crystal & space group & case & theory & remark & result \\
\hline
Al3Ga2Mg3Pd & P-62m & - & DFT-HSE06 & - & electronic density of states near the Fermi level (within about 0.2 eV) 0.306 states/eV per atom \\
AgAl7 & Cmmm & on the lattice of CuAl7 & DFT-HSE06 & - & electronic density of states near the Fermi level (within about 0.2 eV) 0.279 states/eV per atom \\
Al3FeLa3Si2 & P-62m & - & DFT-PBEsol & - & electronic density of states near the Fermi level (within about 0.2 eV) 0.610 states/eV per atom; polycrystalline shear modulus in the Voigt-Reuss-Hill approximation 50.26 GPa; Hill Young's modulus EH 124.9 GPa; c11 117.3 GPa; c12 46.79 GPa; c13 64.56 GPa \\
InPt2Y2 & P4/mbm & +3% biaxial strain in the (001) plane, other dimensions held & r²SCAN+SOC & doubtful & electronic density of states near the Fermi level (within about 0.2 eV) 0.495 states/eV per atom \\
SrAu3 & R-3m & - & PBEsol+D3(BJ) & - & electronic density of states near the Fermi level (within about 0.2 eV) 0.318 states/eV per atom; average Fermi velocity 7.750 10⁵ m/s \\
ordered Tl2S0.5Se0.5 & C2/m & -1.6% biaxial strain in the (010) plane & DFT-HSE06 & - & electronic density of states near the Fermi level (within about 0.2 eV) 0.043 states/eV per atom \\
Cr3IrN & Pm-3m & - & r²SCAN-L & - & electronic density of states near the Fermi level (within about 0.2 eV) 1.233 states/eV per atom; spin polarization ratio near the Fermi energy 13.63 %; maximum site-projected spin moment 0.437 μB \\
SnPt2SSe5 & P3m1 & +2% biaxial strain in the (0001) plane & r²SCAN+D3(BJ) & - & electronic density of states near the Fermi level (within about 0.2 eV) 0.112 states/eV per atom; strain energy 8.678 meV/atom; average in-plane stress (σxx + σyy)/2 (tensile > 0) 3.086 GPa \\
ordered EuSe0.25Te0.75 & R-3m & - & DFT-PBEsol & doubtful: the average over energy may be far from the value at the Fermi level itself, and can even change the other way & electronic density of states near the Fermi level (within about 0.2 eV) 1.798 states/eV per atom \\
V3Ru & Cmcm & (001) surface, 8.4 Å film & HSE03 & - & electronic density of states near the Fermi level (within about 0.2 eV) 0.827 states/eV per atom \\
CdZn5Ga4 & R-3m & - & DFT-PBEsol & - & electronic density of states near the Fermi level (within about 0.2 eV) 0.293 states/eV per atom; c11 69.35 GPa; c12 76.68 GPa; c13 55.86 GPa; c33 153.3 GPa; c44 39.96 GPa \\
ordered Ta2In0.5Ga0.5 & C2/m & +1% biaxial strain in the (001) plane & DFT-r2SCAN & - & electronic density of states near the Fermi level (within about 0.2 eV) 0.811 states/eV per atom; strain energy 1.915 meV/atom; average in-plane stress (σxx + σyy)/2 (tensile > 0) 1.499 GPa \\
Fe3Ta2V & R-3m & +1.5% biaxial strain in the (0001) plane & DFT (LDA) & - & electronic density of states near the Fermi level (within about 0.2 eV) 1.347 states/eV per atom; maximum site-projected spin moment 0.000 μB \\
In2S & Cmcm & -4.5% biaxial strain in the (001) plane & HSE12s & - & electronic density of states near the Fermi level (within about 0.2 eV) 0.184 states/eV per atom; strain energy 48.77 meV/atom; average in-plane stress (σxx + σyy)/2 (tensile > 0) -7.793 GPa \\
AmF2O2Rb & R-3m & +1.5% biaxial strain in the (11-20) plane & DFT-PBEsol & doubtful & electronic density of states near the Fermi level (within about 0.2 eV) 0.932 states/eV per atom; spin polarization ratio near the Fermi energy 100 % \\
Ag2Al3Cu & Cmmm & - & optB88-vdW & - & electronic density of states near the Fermi level (within about 0.2 eV) 0.382 states/eV per atom \\